First-principles data

rev-vdW-DF2 predicts that Mo2VS6 [C2/m] has a mean distance from the S site to its 3 nearest neighbours of 2.406 Å.